At the r2SCAN level, Sn in Si(001) under +1.5% strain exposed to Br at Δμ_Br = −0.4 eV shows a surface energy of 0.714 J/m², a clearing potential of -1.10 eV, a distance to a phase boundary of 0.68 eV and a segregation energy of -0.257 eV.